{"compound": "L21 Co2MnSi", "method": "r2SCAN meta-GGA", "unit cell volume (16 atoms) [Å³]": 174.1, "volume per atom [Å³]": 10.88}
{"compound": "Pt", "space_group": "Fm-3m", "method": "r2SCAN meta-GGA", "unit cell volume (4 atoms) [Å³]": 61.30}
{"compound": "TbK2RbCl6", "space_group": "R3, rhombohedral", "method": "r2SCAN meta-GGA", "unit cell volume (hexagonal axes, Z = 6) [Å³]": 2002}
{"compound": "WTiO5", "space_group": "I4mm, tetragonal", "method": "DFT (PBEsol)", "unit cell volume (Z = 2) [Å³]": 243.4, "volume per atom [Å³]": 17.39}
{"compound": "AgCu4Sr", "space_group": "R3m, rhombohedral", "method": "PBEsol+D3(BJ)", "unit cell volume (hexagonal axes) [Å³]": 279.2, "number of atoms in the cell": 18}
{"compound": "Hf5SiN8", "space_group": "R-3m, rhombohedral", "method": "PET-OMAD-S (machine-learned potential)", "unit cell volume (hexagonal axes, 42 atoms) [Å³]": 512.2}
{"compound": "ScMgSi2", "space_group": "P4/mmm, tetragonal", "method": "HSE06 hybrid DFT", "unit cell volume [Å³]": 67.81, "number of formula units Z": 1}
{"compound": "SnSc2MgO6", "space_group": "R3, rhombohedral", "method": "SevenNet-l3i5 (machine-learned potential)", "unit cell volume (hexagonal axes, 30 atoms) [Å³]": 355.3}
{"compound": "CuThSi", "space_group": "P63/mmc, hexagonal", "method": "r2SCAN meta-GGA", "unit cell volume [Å³]": 121.4, "number of formula units Z": 2}
{"compound": "cinnabar-type HgO", "space_group": "P3121, trigonal", "method": "PBE+D4", "unit cell volume [Å³]": 101.6, "number of atoms in the cell": 6}
{"compound": "BaSeO4", "space_group": "Pnma", "method": "r2SCAN+rVV10", "unit cell volume [Å³]": 371.3, "number of atoms in the cell": 24}
{"compound": "CuAu-I-type MnPt", "method": "SevenNet-l3i5 (machine-learned potential)", "unit cell volume [Å³]": 30.43, "number of formula units Z": 1}
{"compound": "Ru4CrTi3", "space_group": "P4/mmm, tetragonal", "method": "DFT (PBEsol)", "unit cell volume (8 atoms) [Å³]": 110.5}
{"compound": "Hf2Rh9Sn", "space_group": "P4/mmm", "method": "r2SCAN meta-GGA", "unit cell volume (12 atoms) [Å³]": 180.6}
{"compound": "B2 ScZn", "space_group": "Pm-3m", "method": "r2SCAN meta-GGA", "unit cell volume (2 atoms) [Å³]": 36.94}
{"compound": "N2H8MoS4", "space_group": "Pnma, orthorhombic", "method": "r2SCAN+rVV10", "unit cell volume (60 atoms) [Å³]": 800.4}
{"compound": "Sn2AlIn3Hg2P8", "space_group": "P-4, tetragonal", "method": "r2SCAN+rVV10", "unit cell volume [Å³]": 393.1, "number of formula units Z": 1}
{"compound": "Sb4Se3Te3", "space_group": "Pm, monoclinic", "method": "PBE+D3(BJ)", "unit cell volume [Å³]": 289.4, "number of atoms in the cell": 10}
{"compound": "SnGaAgO4", "space_group": "I-4, tetragonal", "method": "vdW-DF3-opt1", "unit cell volume [Å³]": 224.4, "number of atoms in the cell": 14, "volume per atom [Å³]": 16.03}
{"compound": "GaGe", "space_group": "F-43m, cubic", "method": "rSCAN", "unit cell volume (8 atoms) [Å³]": 187.8, "volume per atom [Å³]": 23.47}
{"compound": "Cd3BeSe4", "space_group": "P-43m, cubic", "method": "HSE06 hybrid DFT", "unit cell volume (8 atoms) [Å³]": 203.9}
{"compound": "AlInCu2O4", "space_group": "P-3m1, trigonal", "method": "SevenNet-l3i5+D3(BJ) (machine-learned potential)", "unit cell volume [Å³]": 94.86, "number of formula units Z": 1}
{"compound": "GaCuZr", "space_group": "P63/mmc, hexagonal", "method": "MACE-MPA-0 (machine-learned potential)", "unit cell volume (Z = 2) [Å³]": 99.39, "volume per atom [Å³]": 16.56}
{"compound": "anticotunnite Cs2Se", "method": "PET-OMAD-S (machine-learned potential)", "unit cell volume (12 atoms) [Å³]": 507.5}
{"compound": "RbHS", "space_group": "I4/m", "method": "SCAN0", "unit cell volume (24 atoms) [Å³]": 540.9, "volume per atom [Å³]": 22.54}
{"compound": "CaCl2", "space_group": "P42/mnm", "method": "DFT (PBE)", "unit cell volume (Z = 2) [Å³]": 175.0}
{"compound": "Mo5Ta4W3", "space_group": "Imm2, orthorhombic", "method": "SG4", "unit cell volume [Å³]": 387.0, "number of atoms in the cell": 24, "volume per atom [Å³]": 16.12}
{"compound": "CdTaCu4", "space_group": "F-43m", "method": "PET-OMAD-S (machine-learned potential)", "unit cell volume (Z = 4) [Å³]": 322.5}
{"compound": "In2Se2HI", "space_group": "Pmm2", "method": "PBE+D3(BJ)", "unit cell volume (Z = 1) [Å³]": 136.5, "volume per atom [Å³]": 22.75}
{"compound": "PbNi2La", "space_group": "Pmma, orthorhombic", "method": "DFT (PBEsol)", "unit cell volume (8 atoms) [Å³]": 157.6}
{"compound": "NiCaF6", "space_group": "R-3, rhombohedral", "method": "DFT-LDA", "unit cell volume (hexagonal axes, Z = 3) [Å³]": 268.5}
{"compound": "PuOI", "space_group": "P4/nmm", "method": "r2SCAN+rVV10", "unit cell volume (Z = 2) [Å³]": 148.6}